With r2SCAN and r2SCAN+rVV10, we obtain for BaGa2Te2Se2 (space group Cccm) a total (electronic + ionic) dielectric constant of 10.3. With DFT (r2SCAN), we obtain for Sr3UO6 (space group P21/c) a total (electronic + ionic) dielectric constant of 15.0. With DFT (r2SCAN), we obtain for B1 GaN a total (electronic + ionic) dielectric constant of 52.5. As measured, GaN (P63mc) has a static permittivity of 9.3. With r2SCAN and r2SCAN+rVV10, we obtain for Ba2SiS4 (space group Pnma, orthorhombic) a total (electronic + ionic) dielectric constant of 14.7.